{"formula": "Cd5SSe3Te", "sg": "I4mm", "xc": "DFT (PBEsol)", "lowest optical phonon at the zone centre (negative if imaginary) [cm⁻¹]": 26.70}
{"formula": "BaY2Te4", "sg": "Pnma", "case": "interstitial barium (Ba_i), at the chemical potential limit most favorable to the defect", "xc": "r²SCAN+rVV10 with HSE06 band edges", "remark": "further charges may be stable", "formation energy with Fermi level at valence band top (charge +2) [eV]": 0.77, "formation energy with Fermi level at valence band top (charge +1) [eV]": 2.07, "formation energy with Fermi level at valence band top (charge 0) [eV]": 3.45}
{"formula": "interface between Ag3Ru and a-ZrO2", "xc": "r²SCAN with HSE06 band edges", "remark": "a learned potential made the glass; doubtful", "hole barrier [eV]": 3.736}
{"formula": "CaGd4O7", "sg": "P-1", "xc": "DFT (r2SCAN)", "electron mass (along a) [m_e]": 0.93, "electron mass (at 6° from b) [m_e]": 1.6, "electron mass (at 6° from the normal to the ab plane) [m_e]": 2.3}
{"formula": "La5Ru2Sb", "sg": "I4/mcm", "xc": "DFT (r2SCAN)", "mean Bader basin volume (La) [Å³]": 25.9, "mean Bader basin volume (Ru) [Å³]": 28.9, "mean Bader basin volume (Sb) [Å³]": 41.7}
{"formula": "Li3GdP2", "sg": "P-3m1", "xc": "DFT (r2SCAN)", "remark": "without LO-TO splitting", "highest zone-center phonon [cm⁻¹]": 472}
{"formula": "CaLaIn2", "sg": "P4/mmm", "xc": "DFT (r2SCAN)", "plasma frequency [eV]": 4.04, "rms Fermi velocity [×10⁵ m/s]": 5.99, "resistivity times mean free path [×10⁻¹⁶ Ω m²]": 19.1, "lowest plasma frequency [eV]": 3.68, "highest plasma frequency [eV]": 4.68, "resistivity times mean free path along best axis [×10⁻¹⁶ Ω m²]": 14.4}
{"formula": "HeNi48N16", "sg": "P312", "case": "non-spin-polarized", "xc": "DFT (r2SCAN)", "volume [Å³ per atom]": 9.6}